SiC (silicon carbide) (space group P4<sub>2</sub>/mnm, No. 136), carriers: electrons; full matrix elements in PBEsol, on HSE06's bands; electron mobility calculated with full electron–phonon matrix elements: 1700 cm² V⁻¹ s⁻¹
Mn<sub>4</sub>FeRu<sub>3</sub>Ni<sub>4</sub>Al<sub>4</sub> (space group P-43m, No. 215); BEEF-vdW; net magnetization: 1.00 μB/atom
CaLa<sub>2</sub>Pd (space group Pnma, No. 62); r2SCAN meta-GGA; heat of formation: -0.41 eV atom⁻¹
ZrCo<sub>3</sub>Si<sub>2</sub> (space group C2/m, No. 12); r2SCAN meta-GGA; cell volume per atom: 12.8 Å^3/atom
TiV4Mo (space group F-43m); r2SCAN meta-GGA; λ<sub>dip</sub> (reflectance): 390 nm; R at the reflectance dip: 50 %
ScZrZn<sub>6</sub> (space group Amm2, No. 38); r2SCAN meta-GGA; Sc 3d contribution to N(E<sub>F</sub>) in states per eV per Sc atom: 0.84; Zr 4d contribution to N(E<sub>F</sub>) in states per eV per Zr atom: 0.93; Zn 3d contribution to N(E<sub>F</sub>) in states per eV per Zn atom: 0.011
SrGa<sub>2</sub>S<sub>4</sub> (strontium thiogallate) (space group I422, No. 97); r2SCAN meta-GGA; F<sub>vib</sub>(50 K): 38 meV per atom; F<sub>vib</sub>(100 K): 34 meV per atom; F<sub>vib</sub>(200 K): 17 meV per atom; F<sub>vib</sub>(298 K): -10 meV per atom; F<sub>vib</sub>(600 K): -135 meV per atom; F<sub>vib</sub>(1000 K): -359 meV per atom
TaNb<sub>2</sub>N<sub>3</sub> (space group P4/mmm, No. 123); HSE06 hybrid DFT (remark: doubtful: the cell and its end members may not have kept one structure); energy of mixing ΔE<sub>mix</sub> (reference states: NbN and TaN, both in space group Pm-3m): -8.546 meV per atom
CaAg<sub>2</sub>In<sub>5</sub> (space group Immm, No. 71), lithium dopant on a silver site, 1 in 6; r2SCAN meta-GGA; cell length a: 4.346 Å; b lattice parameter: 8.201 Å; unit-cell edge length c: 10.95 Å; average of the 9 shortest interatomic distances from the doping site: 2.995 Å; relative change in volume per atom: -0.217 %
Y3ReO7 (space group C2221); r2SCAN meta-GGA; electron band mass: 4.00 m_e
InSnF3 (space group Cm); r2SCAN+rVV10; shear modulus: 7.8 GPa; E: 18.8 GPa; Poisson's ratio σ: 0.21; volumetric mass density: 5.01 g/cc; incompressibility K: 9.3 GPa; A^U: 14
SrRuF6 (space group P-1); r2SCAN meta-GGA; NN Ru–F separation: 1.88 Å; NN Sr–F separation: 2.66 Å
Ti<sub>3</sub>GaN<sub>2</sub> (space group P6<sub>3</sub>/mmc, No. 194); SevenNet-l3i5 (machine-learned potential); min. optical phonon freq. at Γ (imag. as negative): 62.59 1/cm
Ti<sub>2</sub>NiZn<sub>2</sub> (space group P4/nmm, No. 129); r2SCAN meta-GGA; Ti 3d contribution to N(E<sub>F</sub>) in states per eV per Ti atom: 0.77; Ni 3d contribution to N(E<sub>F</sub>) in states per eV per Ni atom: 0.44; Zn 3d contribution to N(E<sub>F</sub>) in states per eV per Zn atom: 0.011
KY(CN<sub>2</sub>)<sub>2</sub> (space group Pbcn, No. 60); r2SCAN shifted to the HSE06 gap; refractive index n (λ → ∞): 1.85; high-frequency dielectric constant ε<sub>∞</sub>: 3.42; refractive index n (λ = 589 nm): 1.90; double refraction at long wavelengths: 0.504; Δn(589 nm): 0.556; Abbe number (ν<sub>d</sub>): 25
BaPd<sub>3</sub>Ga<sub>2</sub> (space group P6/mmm, No. 191), gold dopant on a palladium site, 1 in 18; DFT (PBEsol); substitution energy: 0.70 eV
CuAl<sub>5</sub>Se<sub>8</sub> (space group F-43m, No. 216); HSE06 hybrid DFT; calculated energy band gap: 1.63 eV
akimotoite (magnesium metasilicate), beryllium dopant on a silicon site, 1 in 14; MACE-MPA-0 (machine-learned potential); substitution energy: 3.38 eV
(120)-oriented LaIrO<sub>3</sub> surface (space group Pnma, No. 62); r2SCAN meta-GGA; surface ionization potential: 3.53 eV
KInBr<sub>3</sub> (space group R3, No. 146); GW (G0W0 from r2SCAN); calculated energy band gap: 3.41 eV
Fe5Al3 (space group Cmmm); DFT-LDA; heat of formation: -0.34 eV atom⁻¹
K<sub>2</sub>CoNpO<sub>6</sub> (space group I4/mmm, No. 139), 237Np Mössbauer spectrum; r2SCAN meta-GGA; isomeric shift of Np referred to NpAl<sub>2</sub>: -57 mm/s
monoclinic hafnium oxide (space group P2<sub>1</sub>/c, No. 14), carbon–strontium complex (C<sub>O</sub>–Sr<sub>Hf</sub>); HSE06 hybrid DFT (remark: C_O–Sr_Hf(+4) may not be converged; the host may rearrange around C_O(+6); C_O(+6) may not be converged; the host may rearrange around Sr_Hf(+2)); binding energy (Fermi level at the host's own trapped hole's level, positive = bound): 0.40 eV
K<sub>2</sub>AgPbF<sub>6</sub> (space group P2<sub>1</sub>/c, No. 14); HSE06 hybrid DFT; calculated energy band gap: 0.00 eV
BaSbO<sub>2</sub>I (space group Cmcm, No. 63); HSE06 hybrid DFT; calculated energy band gap: 3.58 eV
HgBiAs (space group P3m1); HSE06 hybrid DFT; electronic density of states near the Fermi level (within about 0.4 eV): 0.200 states/eV per atom
Li<sub>3</sub>NbSe<sub>4</sub> (space group Pmn2<sub>1</sub>, No. 31); r2SCAN+rVV10; heat of formation: -1.13 eV atom⁻¹
V<sub>6</sub>GaAl<sub>5</sub> (space group Immm, No. 71); r2SCAN meta-GGA (remark: metallic, and in good metals electrons carry most of the heat); bulk-to-shear modulus ratio: 1.42; v<sub>l</sub>: 6.69 km/s; S-wave velocity V<sub>S</sub>: 4.03 km/s; average sound velocity: 4.46 km/s; Θ<sub>D</sub>: 545 K; amorphous limit of the lattice thermal conductivity: 1.4 W/(m·K)
C<sub>12</sub>H<sub>18</sub>Br<sub>4</sub> (space group Cc, No. 9), sulfur dopant on a bromine site, site 4a at 0.29 0.46 0.64; DD-RSH-CAM; charge-state transition level (0/+) referenced to the VBM: 0.84 eV; charge-state transition level (0/+) under the CBM: 6.39 eV; charge-state transition level (−/0) referenced to the VBM: 3.99 eV; charge-state transition level (−/0) under the CBM: 3.24 eV
MnFePd<sub>5</sub>Cd (space group P4/mmm, No. 123), neutral vacancy on the iron sublattice; r2SCAN meta-GGA; total magnetic moment difference (cell with one vacancy minus perfect cell): 4.51 Bohr magnetons
(210)-oriented ZrIrSi surface (space group Pnma, No. 62); r2SCAN meta-GGA; specific surface energy: 2.16 J/m^2
Y<sub>2</sub>TiNi<sub>4</sub>Ge<sub>3</sub> (space group P-4m2, No. 115); r2SCAN meta-GGA; unscreened plasma frequency: 2.98 eV; Fermi velocity v<sub>F</sub> (rms): 3.25 ×10⁵ m/s; product of resistivity and mean free path: 19.6 ×10⁻¹⁶ Ω m²; minimum plasma frequency: 2.55 eV; largest principal value of ω<sub>p</sub>: 3.17 eV; electrical resistivity times electron mean free path (ρ·λ) for transport along the best axis: 17.2 ×10⁻¹⁶ Ω m²